According to r2SCAN+rVV10, orthorhombic Ba<sub>2</sub>ScAlTe<sub>5</sub> (space group Cmc2<sub>1</sub>) has an rms displacement u<sub>rms</sub> of Ba along [100] at T = 298 K of 0.102 Å, a root-mean-square displacement of barium atoms along b at 298 K of 0.131 Å, a u<sub>rms</sub> of Ba along c at 298 K of 0.130 Å, an rms displacement u<sub>rms</sub> of Sc along [100] at T = 298 K of 0.106 Å, a root-mean-square displacement of scandium atoms along b at 298 K of 0.119 Å and a u<sub>rms</sub> of Sc along c at 298 K of 0.116 Å.
At the r2SCAN level, monoclinic cadmium metavanadate (space group C2/m) shows an rms displacement u<sub>rms</sub> of Cd along [100] at T = 298 K of 0.109 Å, a root-mean-square displacement of cadmium atoms along b at 298 K of 0.084 Å, a u<sub>rms</sub> of Cd along c at 298 K of 0.094 Å, an rms displacement u<sub>rms</sub> of V along [100] at T = 298 K of 0.100 Å, a root-mean-square displacement of vanadium atoms along b at 298 K of 0.069 Å and a u<sub>rms</sub> of V along c at 298 K of 0.075 Å.
At the r2SCAN level, orthorhombic AlAsTe (space group Pca2<sub>1</sub>) shows an rms displacement u<sub>rms</sub> of Te along [100] at T = 298 K of 0.081 Å, a root-mean-square displacement of tellurium atoms along b at 298 K of 0.081 Å and a u<sub>rms</sub> of Te along c at 298 K of 0.081 Å.
According to r2SCAN, tetragonal CuIn<sub>3</sub>P<sub>2</sub>S<sub>2</sub> (space group P-4m2) has a u<sub>rms</sub> of Cu along c at 298 K of 0.144 Å, an rms thermal displacement of Cu atoms normal to the c axis at 298 K of 0.134 Å, a u<sub>rms</sub> of In along c at 298 K of 0.102 Å, an rms thermal displacement of In atoms normal to the c axis at 298 K of 0.100 Å, a u<sub>rms</sub> of P along c at 298 K of 0.095 Å and an rms thermal displacement of P atoms normal to the c axis at 298 K of 0.095 Å.
According to r2SCAN+U, Sr2FeRhO6 (space group R-3) has a u<sub>rms</sub> of O along c at 298 K of 0.100 Å and an rms thermal displacement of O atoms normal to the c axis at 298 K of 0.094 Å.
According to r2SCAN+U, triclinic Mg<sub>2</sub>FeTeO<sub>6</sub> (space group P1) has an rms displacement u<sub>rms</sub> of Te along [100] at T = 298 K of 0.052 Å, a root-mean-square displacement of tellurium atoms along b at 298 K of 0.053 Å, a u<sub>rms</sub> of Te along c at 298 K of 0.056 Å, an rms displacement u<sub>rms</sub> of O along [100] at T = 298 K of 0.072 Å, a root-mean-square displacement of oxygen atoms along b at 298 K of 0.073 Å and a u<sub>rms</sub> of O along c at 298 K of 0.077 Å.
At the r2SCAN level, olivine-type Mg<sub>2</sub>SiS<sub>4</sub> shows an rms displacement u<sub>rms</sub> of Mg along [100] at T = 298 K of 0.106 Å, a root-mean-square displacement of magnesium atoms along b at 298 K of 0.107 Å, a u<sub>rms</sub> of Mg along c at 298 K of 0.103 Å, an rms displacement u<sub>rms</sub> of Si along [100] at T = 298 K of 0.086 Å, a root-mean-square displacement of silicon atoms along b at 298 K of 0.087 Å and a u<sub>rms</sub> of Si along c at 298 K of 0.074 Å.
According to r2SCAN+U+rVV10, monoclinic FeBr<sub>2</sub>·4H<sub>2</sub>O (space group P2<sub>1</sub>/c) has an rms displacement u<sub>rms</sub> of H along [100] at T = 298 K of 0.228 Å, a root-mean-square displacement of hydrogen atoms along b at 298 K of 0.249 Å, a u<sub>rms</sub> of H along c at 298 K of 0.197 Å, an rms displacement u<sub>rms</sub> of Br along [100] at T = 298 K of 0.137 Å, a root-mean-square displacement of bromine atoms along b at 298 K of 0.169 Å and a u<sub>rms</sub> of Br along c at 298 K of 0.156 Å.
According to r2SCAN+rVV10, tetragonal CsAuBr3 perovskite has a u<sub>rms</sub> of Cs along c at 298 K of 0.195 Å, an rms thermal displacement of Cs atoms normal to the c axis at 298 K of 0.185 Å, a u<sub>rms</sub> of Au along c at 298 K of 0.124 Å, an rms thermal displacement of Au atoms normal to the c axis at 298 K of 0.128 Å, a u<sub>rms</sub> of Br along c at 298 K of 0.171 Å and an rms thermal displacement of Br atoms normal to the c axis at 298 K of 0.167 Å.
At the r2SCAN+U level, rhombohedral CuCrF<sub>6</sub> (space group R-3) shows a u<sub>rms</sub> of Cu along c at 298 K of 0.068 Å, an rms thermal displacement of Cu atoms normal to the c axis at 298 K of 0.076 Å, a u<sub>rms</sub> of Cr along c at 298 K of 0.067 Å, an rms thermal displacement of Cr atoms normal to the c axis at 298 K of 0.075 Å, a u<sub>rms</sub> of F along c at 298 K of 0.100 Å and an rms thermal displacement of F atoms normal to the c axis at 298 K of 0.097 Å.
At the r2SCAN+rVV10 level, monoclinic cupric bromide (space group C2/m) shows an rms displacement u<sub>rms</sub> of Cu along [100] at T = 298 K of 0.184 Å, a root-mean-square displacement of copper atoms along b at 298 K of 0.114 Å, a u<sub>rms</sub> of Cu along c at 298 K of 0.195 Å, an rms displacement u<sub>rms</sub> of Br along [100] at T = 298 K of 0.161 Å, a root-mean-square displacement of bromine atoms along b at 298 K of 0.122 Å and a u<sub>rms</sub> of Br along c at 298 K of 0.164 Å.
According to r2SCAN, PdCrSnO6 (space group P42nm) has a u<sub>rms</sub> of O along c at 298 K of 0.062 Å and an rms thermal displacement of O atoms normal to the c axis at 298 K of 0.079 Å.
According to r2SCAN, Ti5Ge3 (space group P63/mcm) has a u<sub>rms</sub> of Ti along c at 298 K of 0.071 Å, an rms thermal displacement of Ti atoms normal to the c axis at 298 K of 0.067 Å, a u<sub>rms</sub> of Ge along c at 298 K of 0.073 Å and an rms thermal displacement of Ge atoms normal to the c axis at 298 K of 0.063 Å.
At the r2SCAN level, rhombohedral Ba<sub>7</sub>Ir(BO<sub>3</sub>)<sub>6</sub> (space group R-3) shows a u<sub>rms</sub> of Ba along c at 298 K of 0.096 Å, an rms thermal displacement of Ba atoms normal to the c axis at 298 K of 0.100 Å, a u<sub>rms</sub> of Ir along c at 298 K of 0.061 Å, an rms thermal displacement of Ir atoms normal to the c axis at 298 K of 0.072 Å, a u<sub>rms</sub> of B along c at 298 K of 0.084 Å and an rms thermal displacement of B atoms normal to the c axis at 298 K of 0.090 Å.
According to r2SCAN+rVV10, monoclinic ordered Ba<sub>0.25</sub>Sr<sub>0.5</sub>Ca<sub>0.25</sub>Te (space group P2/m) has an rms displacement u<sub>rms</sub> of Ba along [100] at T = 298 K of 0.105 Å, a root-mean-square displacement of barium atoms along b at 298 K of 0.103 Å, a u<sub>rms</sub> of Ba along c at 298 K of 0.107 Å, an rms displacement u<sub>rms</sub> of Sr along [100] at T = 298 K of 0.111 Å, a root-mean-square displacement of strontium atoms along b at 298 K of 0.109 Å and a u<sub>rms</sub> of Sr along c at 298 K of 0.112 Å.
According to r2SCAN, B31 nickel monosilicide has an rms displacement u<sub>rms</sub> of Ni along [100] at T = 298 K of 0.061 Å, a root-mean-square displacement of nickel atoms along b at 298 K of 0.070 Å, a u<sub>rms</sub> of Ni along c at 298 K of 0.062 Å, an rms displacement u<sub>rms</sub> of Si along [100] at T = 298 K of 0.067 Å, a root-mean-square displacement of silicon atoms along b at 298 K of 0.066 Å and a u<sub>rms</sub> of Si along c at 298 K of 0.070 Å.
According to r2SCAN, hexagonal La<sub>3</sub>MgAlS<sub>7</sub> (space group P6<sub>3</sub>) has a u<sub>rms</sub> of S along c at 298 K of 0.096 Å and an rms thermal displacement of S atoms normal to the c axis at 298 K of 0.092 Å.
At the r2SCAN level, monoclinic Mg<sub>5</sub>Si<sub>2</sub>O<sub>8</sub>F<sub>2</sub> (space group P2<sub>1</sub>/c) shows an rms displacement u<sub>rms</sub> of O along [100] at T = 298 K of 0.073 Å, a root-mean-square displacement of oxygen atoms along b at 298 K of 0.067 Å, a u<sub>rms</sub> of O along c at 298 K of 0.075 Å, an rms displacement u<sub>rms</sub> of F along [100] at T = 298 K of 0.087 Å, a root-mean-square displacement of fluorine atoms along b at 298 K of 0.088 Å and a u<sub>rms</sub> of F along c at 298 K of 0.081 Å.
According to r2SCAN+U, trigonal SrMn(PO<sub>4</sub>)<sub>2</sub> (space group P-3) has a u<sub>rms</sub> of O along c at 298 K of 0.105 Å and an rms thermal displacement of O atoms normal to the c axis at 298 K of 0.088 Å.
According to r2SCAN, orthorhombic MgZnHfO<sub>4</sub> (space group Imma) has an rms displacement u<sub>rms</sub> of Mg along [100] at T = 298 K of 0.072 Å, a root-mean-square displacement of magnesium atoms along b at 298 K of 0.076 Å, a u<sub>rms</sub> of Mg along c at 298 K of 0.075 Å, an rms displacement u<sub>rms</sub> of Zn along [100] at T = 298 K of 0.077 Å, a root-mean-square displacement of zinc atoms along b at 298 K of 0.074 Å and a u<sub>rms</sub> of Zn along c at 298 K of 0.076 Å.
According to r2SCAN, orthorhombic NaLuSiO<sub>4</sub> (space group Pnma) has an rms displacement u<sub>rms</sub> of Na along [100] at T = 298 K of 0.110 Å, a root-mean-square displacement of sodium atoms along b at 298 K of 0.102 Å, a u<sub>rms</sub> of Na along c at 298 K of 0.096 Å, an rms displacement u<sub>rms</sub> of Lu along [100] at T = 298 K of 0.061 Å, a root-mean-square displacement of lutetium atoms along b at 298 K of 0.065 Å and a u<sub>rms</sub> of Lu along c at 298 K of 0.066 Å.
At the r2SCAN+rVV10 level, monoclinic Ba<sub>2</sub>GeP<sub>2</sub> (space group P2<sub>1</sub>/c) shows an rms displacement u<sub>rms</sub> of Ba along [100] at T = 298 K of 0.108 Å, a root-mean-square displacement of barium atoms along b at 298 K of 0.102 Å, a u<sub>rms</sub> of Ba along c at 298 K of 0.102 Å, an rms displacement u<sub>rms</sub> of Ge along [100] at T = 298 K of 0.096 Å, a root-mean-square displacement of germanium atoms along b at 298 K of 0.105 Å and a u<sub>rms</sub> of Ge along c at 298 K of 0.094 Å.
At the r2SCAN level, rhombohedral Mg<sub>2</sub>VSbO<sub>6</sub> (space group R3) shows a u<sub>rms</sub> of O along c at 298 K of 0.073 Å and an rms thermal displacement of O atoms normal to the c axis at 298 K of 0.068 Å.
At the r2SCAN level, monoclinic Ag<sub>2</sub>ZnF<sub>8</sub> (space group P2<sub>1</sub>/c) shows an rms displacement u<sub>rms</sub> of Ag along [100] at T = 298 K of 0.104 Å, a root-mean-square displacement of silver atoms along b at 298 K of 0.113 Å, a u<sub>rms</sub> of Ag along c at 298 K of 0.100 Å, an rms displacement u<sub>rms</sub> of Zn along [100] at T = 298 K of 0.101 Å, a root-mean-square displacement of zinc atoms along b at 298 K of 0.126 Å and a u<sub>rms</sub> of Zn along c at 298 K of 0.098 Å.